Crystal; System; Functional; Remark; Result
RuAl(110)/LaOCl(001); -; r²SCAN+rVV10 with HSE06 band edges; -; n-type SBH 1.79 eV
Re on InP(110); -; r²SCAN with HSE06 band edges; "this method failed a lab check: a barrier's change between two contacts on one III–V crystal; this method failed a lab check: a barrier's change between two nitrides or other such compounds on Si or Ge"; "n-type SBH 0.21 eV; p-type SBH 1.12 eV"
N in place of As at the interface of Al(001) on GaAs(001), ending in As; 1.56×10¹⁴ per cm²; DFT-HSE06; "an idealized interface; the same calculation in r2SCAN failed its lab check on Si and Ge"; "Schottky barrier height for electrons, φ_Bn 0.55 eV; Schottky barrier height to p-type material, φ_Bp 0.80 eV"
fcc Pt(110) contact on orthorhombic LaAsTe(101), coincidence cell 2; -; r²SCAN+rVV10 with HSE06 band edges; this method failed a lab check: a barrier's change between two metals on one substrate; "n-type SBH 0.205 eV; p-type SBH 0.250 eV"
C15 YRh2(100) contact on cubic Cu3VS4(100); -; r²SCAN+rVV10 with HSE06 band edges; this method failed a lab check: a barrier's change between two metals on one substrate; "n-type SBH 0.80 eV; p-type SBH 1.20 eV"
tetragonal TiAlN2(001) [rock salt (100)] contact on orthorhombic Ag3AsS4(010); -; r²SCAN+rVV10 with HSE06 band edges; this method failed a lab check: a barrier's change between two metals on one substrate; "n-type SBH 0.05 eV; p-type SBH 1.54 eV"
CsCl-type LiTl(111) contact on tetragonal LaOF(101); -; r²SCAN+rVV10 with HSE06 band edges; this method failed a lab check: a barrier's change between two metals on one substrate; "n-type SBH 2.19 eV; p-type SBH 4.21 eV"
Pnma TiSi(001) on P-421m BaSe3(100); -; r²SCAN+rVV10 with HSE06 band edges; this method failed a lab check: a barrier's change between two metals on one substrate; "n-type SBH 0.68 eV; p-type SBH 1.18 eV"
Pb on SiGe(001); -; r²SCAN with HSE06 band edges; -; "n-type SBH 0.87 eV; p-type SBH 0.17 eV"
GdSi on CdZnTe2(110); -; r²SCAN with HSE06 band edges; "this method failed a lab check: a barrier's change between two contacts on one III–V crystal; this method failed a lab check: a barrier's change between two nitrides or other such compounds on Si or Ge; 4f levels left out"; "n-type SBH 0.19 eV; p-type SBH 1.29 eV"
Ti5Si3 on InGaAs2(001); -; r²SCAN with HSE06 band edges; "this method failed a lab check: a barrier's change between two contacts on one III–V crystal; this method failed a lab check: a barrier's change between two nitrides or other such compounds on Si or Ge"; "n-type SBH -0.00414 eV; p-type SBH 0.523 eV"
Fe(110)/diamond-structured C(111); -; r²SCAN+rVV10 with HSE06 band edges; -; n-type SBH 3.87 eV
Sc2Pt on 4H-SiC(0001); -; r²SCAN with HSE06 band edges; this method failed its lab check; "n-type SBH 1.07 eV; p-type SBH 2.07 eV"
Ni on InAlP2(001); -; r²SCAN with HSE06 band edges; "this method failed a lab check: a barrier's change between two contacts on one III–V crystal; this method failed a lab check: a barrier's change between two nitrides or other such compounds on Si or Ge"; "n-type SBH 1.07 eV; p-type SBH 1.16 eV"
ZrTe3 on Ge(001); -; r²SCAN with HSE06 band edges; this method failed its lab check; "n-type SBH 0.64 eV; p-type SBH 0.01 eV"
Sb(0001)/SrF2(111); -; r²SCAN+rVV10 with HSE06 band edges; -; n-type SBH 4.15 eV